Within r2SCAN, monoclinic CrAgGe₂ [C2/m] is found to have a theoretical band gap of 0.00 eV.
Within r2SCAN, monoclinic AuAs₂ [C2/c] is found to have a states at the Fermi level of 0.39 per eV per atom.
orthorhombic Ga₆NPSb₄ [Pmm2] was studied in r2SCAN, where its density equals 5.536 g/cm³, its mean distance to the nearest neighbour equals 2.332 Å, its lattice constant a equals 4.077 Å, its lattice constant b equals 12.29 Å, its lattice constant c equals 5.687 Å and its mean distance from Ga to its nearest neighbour equals 2.208 Å.
Within r2SCAN with HSE06 band edges, a K-on-Zn substitution in IGZO [R3m, no. 160] (remark: further charges may be stable) is found to have a transition level above valence band (0/-1) of 1.02 eV and a transition level below conduction band (0/-1) of 1.99 eV.
Within r2SCAN, La5ZnGa2 [I4/mcm] is found to have a mean Bader basin volume (La) of 29.2 Å³, a mean Bader basin volume (Zn) of 33.5 Å³ and a mean Bader basin volume (Ga) of 30.0 Å³.
Within r2SCAN+U, NpSnF6 [Fm-3m] is found to have an energy above hull of 133 meV/atom and a density of 4.12 g/cm³.
Within r2SCAN, CaMgAu [Pnma] is found to have a rms displacement at 298 K (Ca, a) of 0.108 Å, a rms displacement at 298 K (Ca, b) of 0.110 Å, a rms displacement at 298 K (Ca, c) of 0.108 Å, a rms displacement at 298 K (Mg, a) of 0.110 Å, a rms displacement at 298 K (Mg, b) of 0.110 Å and a rms displacement at 298 K (Mg, c) of 0.108 Å.
hexagonal GaS (0001)/cuprite Cu₂O (111) was studied in r2SCAN+rVV10, where its work of separation equals 0.497 J/m², its shortest distance across equals 2.29 Å and its interface dipole equals -0.708 eV.
Within r2SCAN, tetragonal Ti₂IrSi₂ [P4/mbm] is found to have a density of states within about 0.4 eV of the Fermi level of 0.466 states/eV per atom.
Zr6PdAl2 [P-62m] was studied in r2SCAN, where its interband ε2 (3 eV) equals 13 and its interband ε2 (5 eV) equals 8.1.
The (100) surface of Ba3Ta4O12 [Im-3m] was studied in r2SCAN, where its surface energy equals 1.15 J/m2.
Within r2SCAN+rVV10, trigonal Mg₂CoSe₃ [P3̄m1] (remark: the magnetic order is undecided) is found to have a largest atomic moment of 2.47 μB and a magnetisation of 0.00 T.
Within HSE06, monoclinic BaSrLaTaO₆ [Cm] (uniaxially strained by -3% along [001]) is found to have a lattice constant a of 10.31 Å, a lattice constant b of 6.121 Å, a lattice constant c of 5.894 Å, a density of 6.875 g/cm³, a mean distance to the nearest neighbour of 2.138 Å and a shortest distance from La to its first shell of neighbours of 2.346 Å.
Within r2SCAN, rhombohedral Ca₂Mg₂Zn [R3̄m] is found to have an absorption of a small sphere in water (400 to 700 nm) of 23 μm²/μm³ and an absorption of a small sphere in water (700 to 1350 nm) of 3.2 μm²/μm³.
Within r2SCAN, Sr2IrGa3 [P63/mmc] is found to have an absorption of a small sphere in water (400 to 700 nm) of 17 μm²/μm³ and an absorption of a small sphere in water (700 to 1350 nm) of 6.5 μm²/μm³.
Within r2SCAN, monoclinic Cr₅S₈ [C2/m] is found to have a volume of 17.4 Å³/atom.